Computed values

[r²SCAN] tetragonal K2ScSi4O10F (space group #87), at a temperature of 300 K: κL along c in a single 100 nm grain = 1.9 W m-1 K-1
[r2SCAN+U] orthorhombic cobalt chromate (space group #63), at a temperature of 600 K: κL along a in a single 100 nm grain = 4.2 W m-1 K-1, b-axis lattice thermal conductivity of a single 100 nm grain = 2.8 W m-1 K-1, κL along c in a single 100 nm grain = 3.0 W m-1 K-1
[r²SCAN] Rh2O3(II)-type gallium(III) oxide, at a temperature of 600 K: κL along a in a single 100 nm grain = 4.0 W m-1 K-1, b-axis lattice thermal conductivity of a single 100 nm grain = 4.2 W m-1 K-1, κL along c in a single 100 nm grain = 4.1 W m-1 K-1
[r²SCAN] hexagonal lanthanum iron indium sulfide La3FeInS7 (space group #173), at a temperature of 300 K: κL along a in a single 100 nm grain = 0.62 W m-1 K-1, b-axis lattice thermal conductivity of a single 100 nm grain = 0.62 W m-1 K-1, κL along c in a single 100 nm grain = 0.91 W m-1 K-1
[r2SCAN+rVV10] rhombohedral rubidium lanthanum yttrium sulfide Rb4La3YS8 (space group #166), at a temperature of 300 K: κL along a in a single 100 nm grain = 2.1 W m-1 K-1, b-axis lattice thermal conductivity of a single 100 nm grain = 2.1 W m-1 K-1, κL along c in a single 100 nm grain = 1.4 W m-1 K-1
[r²SCAN] monoclinic Ag2Sc2GeO6 (space group #12), at a temperature of 300 K: κL along a in a single 100 nm grain = 7.4 W m-1 K-1, b-axis lattice thermal conductivity of a single 100 nm grain = 6.8 W m-1 K-1, κL along c in a single 100 nm grain = 8.4 W m-1 K-1
[r²SCAN] trigonal V2O2(CN2) (space group #164), at a temperature of 600 K: κL along a in a single 100 nm grain = 4.3 W m-1 K-1, b-axis lattice thermal conductivity of a single 100 nm grain = 4.3 W m-1 K-1, κL along c in a single 100 nm grain = 3.7 W m-1 K-1
[r2SCAN+U] trigonal zinc manganese iridium oxide ZnMnIrO6 (space group #163), at a temperature of 300 K: κL along a in a single 100 nm grain = 6.1 W m-1 K-1, b-axis lattice thermal conductivity of a single 100 nm grain = 6.1 W m-1 K-1, κL along c in a single 100 nm grain = 3.5 W m-1 K-1
[r²SCAN] orthorhombic ordered MgSn0.5Ge0.5N2 (space group #31), at a temperature of 600 K: κL along a in a single 100 nm grain = 13 W m-1 K-1, b-axis lattice thermal conductivity of a single 100 nm grain = 6.7 W m-1 K-1, κL along c in a single 100 nm grain = 11 W m-1 K-1
[r2SCAN+U] columbite cobalt niobate, at a temperature of 300 K: κL along a in a single 100 nm grain = 3.3 W m-1 K-1, b-axis lattice thermal conductivity of a single 100 nm grain = 3.6 W m-1 K-1, κL along c in a single 100 nm grain = 5.2 W m-1 K-1
[r²SCAN] monoclinic magnesium beryllium selenide MgBe2Se3 (space group #9), at a temperature of 600 K: κL along a in a single 100 nm grain = 5.5 W m-1 K-1, b-axis lattice thermal conductivity of a single 100 nm grain = 5.1 W m-1 K-1, κL along c in a single 100 nm grain = 5.4 W m-1 K-1
[r²SCAN] triclinic CsPt(SO4)2 (space group #2), at a temperature of 300 K: κL along a in a single 100 nm grain = 2.4 W m-1 K-1, b-axis lattice thermal conductivity of a single 100 nm grain = 0.55 W m-1 K-1, κL along c in a single 100 nm grain = 0.87 W m-1 K-1
[r²SCAN] Pr2Te4O11 (space group C2/c), at 300 K: κL along a in a single 100 nm grain = 2.0 W m-1 K-1, b-axis lattice thermal conductivity of a single 100 nm grain = 1.4 W m-1 K-1, κL along c in a single 100 nm grain = 1.4 W m-1 K-1
[r2SCAN+U] orthorhombic bismuth chromite (space group #62), at a temperature of 300 K: κL along a in a single 100 nm grain = 1.8 W m-1 K-1, b-axis lattice thermal conductivity of a single 100 nm grain = 1.6 W m-1 K-1, κL along c in a single 100 nm grain = 1.6 W m-1 K-1
[r²SCAN] tetragonal erbium phosphate (space group #141), at a temperature of 600 K: κL along a in a single 100 nm grain = 4.9 W m-1 K-1, b-axis lattice thermal conductivity of a single 100 nm grain = 4.9 W m-1 K-1, κL along c in a single 100 nm grain = 6.1 W m-1 K-1
[r²SCAN] rhombohedral K3B6O10Br (space group #160), at a temperature of 600 K: κL along a in a single 100 nm grain = 1.5 W m-1 K-1, b-axis lattice thermal conductivity of a single 100 nm grain = 1.5 W m-1 K-1, κL along c in a single 100 nm grain = 1.3 W m-1 K-1
[r²SCAN] triclinic ordered SrHf0.25Zr0.75O3 (space group #2), at a temperature of 300 K: κL along a in a single 100 nm grain = 2.7 W m-1 K-1, b-axis lattice thermal conductivity of a single 100 nm grain = 2.7 W m-1 K-1, κL along c in a single 100 nm grain = 2.8 W m-1 K-1
[r2SCAN+rVV10] orthorhombic CdSnSbP (space group #24), at a temperature of 600 K: κL along a in a single 100 nm grain = 1.3 W m-1 K-1, b-axis lattice thermal conductivity of a single 100 nm grain = 1.6 W m-1 K-1, κL along c in a single 100 nm grain = 1.2 W m-1 K-1
[r²SCAN] low-temperature magnesium nickel hydride, at a temperature of 300 K: κL along a in a single 100 nm grain = 2.1 W m-1 K-1, b-axis lattice thermal conductivity of a single 100 nm grain = 2.6 W m-1 K-1, κL along c in a single 100 nm grain = 3.2 W m-1 K-1
[r2SCAN+U] SrCo2O4 (space group P21/m), at 600 K: κL along a in a single 100 nm grain = 12 W m-1 K-1, b-axis lattice thermal conductivity of a single 100 nm grain = 7.7 W m-1 K-1, κL along c in a single 100 nm grain = 3.4 W m-1 K-1
[r²SCAN] monoclinic YCrOTe2 (space group #12), at a temperature of 600 K (remark: metallic, and in good metals electrons carry most of the heat; the lattice part leaves out scattering by electrons, so may be too high): κL along a in a single 100 nm grain = 1.2 W m-1 K-1, b-axis lattice thermal conductivity of a single 100 nm grain = 2.1 W m-1 K-1, κL along c in a single 100 nm grain = 0.81 W m-1 K-1
[r2SCAN+U] monoclinic VSb(PO4)2 (space group #11), at a temperature of 600 K: κL along a in a single 100 nm grain = 1.4 W m-1 K-1, b-axis lattice thermal conductivity of a single 100 nm grain = 1.9 W m-1 K-1, κL along c in a single 100 nm grain = 1.8 W m-1 K-1
[r2SCAN+rVV10] hexagonal barium manganese bismuth oxide Ba2Mn2Bi2O (space group #194), at a temperature of 600 K: κL along a in a single 100 nm grain = 1.4 W m-1 K-1, b-axis lattice thermal conductivity of a single 100 nm grain = 1.4 W m-1 K-1, κL along c in a single 100 nm grain = 1.2 W m-1 K-1
[r2SCAN+U+rVV10] CrCl3 (space group C2/m), at 300 K: κL along a in a single 100 nm grain = 7.8 W m-1 K-1, b-axis lattice thermal conductivity of a single 100 nm grain = 7.3 W m-1 K-1, κL along c in a single 100 nm grain = 1.7 W m-1 K-1